Computed values

Formula & Symmetry & Theory & Electron DOS mass m$_{de}$ [m_e] & CB effective density of states at 300 K [cm⁻³] & Energy of the next conduction band above the lowest one [eV] & Hole effective mass m$_p$* [m_e] & Valence band DOS mass [m_e] & Effective density of states at the valence band edge at 300 K [cm⁻³] \\
\hline
CaPO$_3$ & P2$_1$/c & r2SCAN meta-GGA & 1.8 & 6.3e+19 & 0.07 & 2.1 & 4.2 & 2.2e+20 \\